compound, symmetry, functional, result
Sc3Zr2Fe2, C2/m, r2SCAN, average net Bader charge per Sc atom 1.19 e; average net Bader charge per Zr atom 0.40 e; average net Bader charge per Fe atom -2.19 e
SrLaCuO4, I4mm, r2SCAN, average net Bader charge per Sr atom 1.59 e; average net Bader charge per La atom 2.11 e; average net Bader charge per Cu atom 1.38 e; average net Bader charge per O atom -1.27 e
YTa(PO4)2(SO4), Cc, r2SCAN, average net Bader charge per Y atom 2.39 e; average net Bader charge per Ta atom 3.14 e; average net Bader charge per P atom 3.91 e; average net Bader charge per S atom 4.17 e; average net Bader charge per O atom -1.46 e
Sc6AlP2Se3, C2/m, r2SCAN, average net Bader charge per Sc atom 1.59 e; average net Bader charge per Al atom -1.48 e; average net Bader charge per P atom -1.89 e; average net Bader charge per Se atom -1.43 e
CuAuAl4, P4/mmm, r2SCAN, average net Bader charge per Cu atom -3.21 e; average net Bader charge per Au atom -3.53 e; average net Bader charge per Al atom 1.69 e
Rb2ZnMnF6, Fm-3m, r²SCAN+U, average net Bader charge per Rb atom 0.90 e; average net Bader charge per Zn atom 1.51 e; average net Bader charge per Mn atom 1.65 e; average net Bader charge per F atom -0.83 e
La6RuPd2, P21/c, r2SCAN, average net Bader charge per La atom 0.90 e; average net Bader charge per Ru atom -1.78 e; average net Bader charge per Pd atom -1.80 e
C9H14N4O4, P21, r²SCAN+rVV10, average net Bader charge per C atom 0.69 e; average net Bader charge per H atom 0.20 e; average net Bader charge per O atom -1.18 e; average net Bader charge per N atom -1.05 e
SrP6N12H4, Fmm2, r2SCAN, average net Bader charge per Sr atom 1.66 e; average net Bader charge per P atom 3.67 e; average net Bader charge per N atom -2.12 e; average net Bader charge per H atom 0.45 e
TiP2S6, P42/m, r2SCAN, average net Bader charge per Ti atom 1.85 e; average net Bader charge per P atom 1.40 e; average net Bader charge per S atom -0.78 e
Ba2Au4ZnGa3, P-4m2, r2SCAN, average net Bader charge per Ba atom 1.32 e; average net Bader charge per Au atom -0.98 e; average net Bader charge per Zn atom 0.30 e; average net Bader charge per Ga atom 0.33 e
Y3Pt2Sn4, C2/m, r2SCAN, average net Bader charge per Y atom 1.73 e; average net Bader charge per Pt atom -1.67 e; average net Bader charge per Sn atom -0.46 e
BaCe2O4, Pnma, r²SCAN+U, average net Bader charge per Ba atom 1.52 e; average net Bader charge per Ce atom 2.06 e; average net Bader charge per O atom -1.41 e
Ca5Al2Bi6, Pbam, r²SCAN+rVV10, average net Bader charge per Ca atom 1.39 e; average net Bader charge per Al atom 1.22 e; average net Bader charge per Bi atom -1.56 e
Cu(CO)(HSO4), P21/c, r²SCAN+rVV10, average net Bader charge per Cu atom 0.89 e; average net Bader charge per H atom 0.67 e; average net Bader charge per C atom 1.07 e; average net Bader charge per S atom 4.06 e; average net Bader charge per O atom -1.34 e
Rh2PdZn9, P4/mmm, r2SCAN, average net Bader charge per Rh atom -0.68 e; average net Bader charge per Pd atom -0.63 e; average net Bader charge per Zn atom 0.22 e
SrB2S4, Cc, r2SCAN, average net Bader charge per Sr atom 1.61 e; average net Bader charge per B atom 1.71 e; average net Bader charge per S atom -1.26 e
Y5SnS5, C2/m, r²SCAN+rVV10, average net Bader charge per Y atom 1.85 e; average net Bader charge per Sn atom -1.93 e; average net Bader charge per S atom -1.46 e
PbGaCl3, C2/m, r²SCAN+rVV10, average net Bader charge per Pb atom 1.34 e; average net Bader charge per Ga atom 0.74 e; average net Bader charge per Cl atom -0.70 e
Pt2Ag3Au4, C2/m, r2SCAN, average net Bader charge per Pt atom -0.21 e; average net Bader charge per Ag atom 0.28 e; average net Bader charge per Au atom -0.10 e
V5S8, P-1, r2SCAN, average net Bader charge per V atom 1.53 e; average net Bader charge per S atom -0.95 e
CsAg2ZrCl8, P-1, r²SCAN+rVV10, average net Bader charge per Cs atom 0.88 e; average net Bader charge per Ag atom 0.72 e; average net Bader charge per Zr atom 2.45 e; average net Bader charge per Cl atom -0.60 e
Sn3Te2S, C2/c, r²SCAN+rVV10, average net Bader charge per Sn atom 0.80 e; average net Bader charge per Te atom -0.69 e; average net Bader charge per S atom -1.02 e
Mg8Ag2Ga, Immm, r2SCAN, average net Bader charge per Mg atom 1.39 e; average net Bader charge per Ag atom -3.91 e; average net Bader charge per Ga atom -3.29 e
Mg2Rh5AlSi2, P4/mbm, r2SCAN, average net Bader charge per Mg atom 1.64 e; average net Bader charge per Rh atom -1.40 e; average net Bader charge per Al atom 1.79 e; average net Bader charge per Si atom 0.96 e
Tm4Os7Ge6, Im-3m, r2SCAN, average net Bader charge per Tm atom 1.66 e; average net Bader charge per Os atom -0.75 e; average net Bader charge per Ge atom -0.23 e
RhIr4, R-3m, r2SCAN, average net Bader charge per Rh atom 0.08 e; average net Bader charge per Ir atom -0.02 e
Na3Sr3Bi2Sb, P-62m, r²SCAN+rVV10, average net Bader charge per Na atom 0.77 e; average net Bader charge per Sr atom 1.37 e; average net Bader charge per Bi atom -2.11 e; average net Bader charge per Sb atom -2.20 e
CaNTe, P21/c, r²SCAN+rVV10, average net Bader charge per Ca atom 1.49 e; average net Bader charge per N atom -0.07 e; average net Bader charge per Te atom -1.42 e
Zr2NiPtCu2In2, P-4m2, r2SCAN, average net Bader charge per Zr atom 1.57 e; average net Bader charge per Ni atom -0.90 e; average net Bader charge per Pt atom -1.60 e; average net Bader charge per Cu atom -0.46 e; average net Bader charge per In atom 0.14 e
Rh3Si7, Im-3m, r2SCAN, average net Bader charge per Rh atom -1.43 e; average net Bader charge per Si atom 0.61 e
GdIrBN, P4/nmm, r2SCAN, average net Bader charge per Gd atom 1.86 e; average net Bader charge per Ir atom -0.70 e; average net Bader charge per B atom 0.85 e; average net Bader charge per N atom -2.02 e